Simulation summary

crystal; symmetry; functional; result
C24H20BrNO3; #1; r2SCAN+rVV10; "number of 2p electrons per nitrogen atom in filled states 3.5; occupied N 2p band center relative to the valence band maximum -4.98 eV; number of 4p electrons per bromine atom in filled states 5.0; occupied Br 4p band center relative to the valence band maximum -1.94 eV"
Y2NS; #194; DFT (r2SCAN); "number of 4d electrons per yttrium atom in filled states 1.7; DOS-weighted average of E − EF over occupied Y 4d states -3.41 eV; number of 2p electrons per nitrogen atom in filled states 4.1; DOS-weighted average of E − EF over occupied N 2p states -3.81 eV; number of 3p electrons per sulfur atom in filled states 4.7; DOS-weighted average of E − EF over occupied S 3p states -4.68 eV"
K2Rh2USe6; C2/m; r2SCAN+rVV10; "number of 3p electrons per potassium atom in filled states 6.0; occupied K 3p band center relative to the valence band maximum -14.70 eV; number of 4d electrons per rhodium atom in filled states 7.9; occupied Rh 4d band center relative to the valence band maximum -2.75 eV; number of 6d electrons per uranium atom in filled states 2.4; number of 5f electrons per uranium atom in filled states 3.0"
SrCa2Cu2Si2; R-3m; DFT (r2SCAN); "number of 3d electrons per copper atom in filled states 9.8; DOS-weighted average of E − EF over occupied Cu 3d states -3.09 eV; number of 3p electrons per silicon atom in filled states 4.0; DOS-weighted average of E − EF over occupied Si 3p states -2.08 eV"
Ca3Mg12Rh4; #194; DFT (r2SCAN); "number of 4d electrons per rhodium atom in filled states 9.0; DOS-weighted average of E − EF over occupied Rh 4d states -2.04 eV"
La6MgCo2; #71; DFT (r2SCAN); "number of 5d electrons per lanthanum atom in filled states 2.4; DOS-weighted average of E − EF over occupied La 5d states -1.33 eV; number of 4f electrons per lanthanum atom in filled states 0.2; DOS-weighted average of E − EF over occupied La 4f states -1.22 eV; number of 3d electrons per cobalt atom in filled states 7.9; DOS-weighted average of E − EF over occupied Co 3d states -1.63 eV"
V6Cr2Ga; #12; DFT (r2SCAN); "number of 3d electrons per vanadium atom in filled states 3.9; DOS-weighted average of E − EF over occupied V 3d states -1.55 eV; number of 3d electrons per chromium atom in filled states 5.2; DOS-weighted average of E − EF over occupied Cr 3d states -1.82 eV; number of 4s electrons per gallium atom in filled states 1.2; DOS-weighted average of E − EF over occupied Ga 4s states -7.30 eV"
orthorhombic disilver sulfate; -; DFT (r2SCAN); "number of 4d electrons per silver atom in filled states 9.9; occupied Ag 4d band center relative to the valence band maximum -1.75 eV; number of 3p electrons per sulfur atom in filled states 1.2; occupied S 3p band center relative to the valence band maximum -7.50 eV; number of 2p electrons per oxygen atom in filled states 4.9; occupied O 2p band center relative to the valence band maximum -4.37 eV"
Hf2CrIr; #225; DFT (r2SCAN); "number of 5d electrons per hafnium atom in filled states 3.0; DOS-weighted average of E − EF over occupied Hf 5d states -2.66 eV; number of 3d electrons per chromium atom in filled states 5.2; DOS-weighted average of E − EF over occupied Cr 3d states -1.38 eV; number of 5d electrons per iridium atom in filled states 7.8; DOS-weighted average of E − EF over occupied Ir 5d states -3.73 eV"
ordered Cs1.5Li0.5CeTe3; #12; r2SCAN+rVV10; "number of 5p electrons per cesium atom in filled states 6.0; occupied Cs 5p band center relative to the valence band maximum -8.29 eV; number of 5d electrons per cerium atom in filled states 2.1; number of 4f electrons per cerium atom in filled states 1.0; occupied Ce 4f band center relative to the valence band maximum -0.37 eV; number of 5s electrons per tellurium atom in filled states 1.7"
YPdAgSi2; #119; DFT (r2SCAN); "number of 3p electrons per silicon atom in filled states 3.1; DOS-weighted average of E − EF over occupied Si 3p states -3.59 eV"
Zr2ON2; #1; DFT (r2SCAN); "number of 4d electrons per zirconium atom in filled states 1.9; occupied Zr 4d band center relative to the valence band maximum -3.09 eV; number of 2p electrons per oxygen atom in filled states 4.9; occupied O 2p band center relative to the valence band maximum -3.87 eV; number of 2p electrons per nitrogen atom in filled states 4.2; occupied N 2p band center relative to the valence band maximum -1.98 eV"
LaRh2In4; #62; DFT (r2SCAN); "number of 5d electrons per lanthanum atom in filled states 2.3; DOS-weighted average of E − EF over occupied La 5d states -2.30 eV; number of 4f electrons per lanthanum atom in filled states 0.2; DOS-weighted average of E − EF over occupied La 4f states -1.44 eV; number of 4d electrons per rhodium atom in filled states 8.5; DOS-weighted average of E − EF over occupied Rh 4d states -1.99 eV"
Ti3TeO8; #1; DFT (r2SCAN); "number of 3d electrons per titanium atom in filled states 2.0; occupied Ti 3d band center relative to the valence band maximum -2.84 eV; number of 5s electrons per tellurium atom in filled states 1.4; occupied Te 5s band center relative to the valence band maximum -7.55 eV; number of 5p electrons per tellurium atom in filled states 1.8; occupied Te 5p band center relative to the valence band maximum -4.16 eV"
Mn(C3H6O)2(SCN)2; #2; r2SCAN+rVV10; "number of 2p electrons per carbon atom in filled states 2.6; occupied C 2p band center relative to the valence band maximum -5.76 eV; number of 2p electrons per oxygen atom in filled states 4.6; occupied O 2p band center relative to the valence band maximum -5.06 eV; number of 3p electrons per sulfur atom in filled states 4.3; occupied S 3p band center relative to the valence band maximum -2.98 eV"
MgMnPd6; #123; DFT (r2SCAN); "number of 3d electrons per manganese atom in filled states 5.4; DOS-weighted average of E − EF over occupied Mn 3d states -2.98 eV; number of 4d electrons per palladium atom in filled states 9.4; DOS-weighted average of E − EF over occupied Pd 4d states -2.64 eV"